First-principles data

Crystal; Space group; System; Method; Remark; Result
Ba3LaS4; Cmmm, No. 65; -; r2SCAN+rVV10; -; volume 30.3 Å³ per atom
C10H10ClCrNO3; P-1, No. 2; -; r2SCAN+rVV10; -; mean electron effective mass 49.00 electron masses
Na2InNpCl6; R3; 237Np Mössbauer spectrum; r2SCAN; -; isomer shift against NpAl2 (Np) 30 mm/s
Mg2GeSiO6; Cc; +1.2% uniaxial strain along [001]; MACE-MPA-0 (machine-learned potential); -; volume 11.1 Å³ per atom
Na3HoEr2Te6; C2/m, No. 12; -; r2SCAN+rVV10; 4f levels left out; "energy above hull 0.0 meV/atom; density 6.04 g/cm³; formation energy with spin-orbit coupling -1.541 eV/atom"
VRhAs; Pnma; neutral Rh vacancy, Rh-rich; r2SCAN; -; formation energy 1.51 eV
Lu2Co12P7; P-6, No. 174; -; r2SCAN; -; density 8.71 g/cm³
K4H2O2BrCl; Pm, No. 6; -; r2SCAN; -; "lowest optical phonon at the zone centre (negative if imaginary) 55.49 cm⁻¹; mean electronic relative permittivity 2.336; long-wavelength refractive index (mean over directions) 1.528"